Simulation summary

InSbSe [C2/m] by r2SCAN+rVV10 → unit-cell volume 373.4 Å³, number of atoms in the cell 12
MgV2(BO3)2 [Pnnm] by r2SCAN+U → unit-cell volume 214.5 Å³, number of formula units Z 2, volume per atom 9.750 Å³
cubic RbMnF3 by DFT-PBEsol → unit-cell volume (5 atoms) 74.44 Å³
Al2NP [P3m1] by DFT-PBEsol → unit-cell volume (Z = 1) 59.74 Å³, volume per atom 14.94 Å³
AuAlI4 [R-3m] by PBE+D3(BJ) → unit-cell volume (hexagonal axes) 558.3 Å³, number of atoms in the cell 18, volume per atom 31.02 Å³
TlAlTi2O6 [Immm] by r2SCAN+rVV10 → unit-cell volume 525.2 Å³, number of atoms in the cell 40
UZr2TaN4 [P3m1] by DFT-r2SCAN → unit-cell volume 98.08 Å³, number of formula units Z 1, volume per atom 12.26 Å³
ZnGa2SnP4 [I-42m] by DFT-r2SCAN → unit-cell volume (16 atoms) 342.2 Å³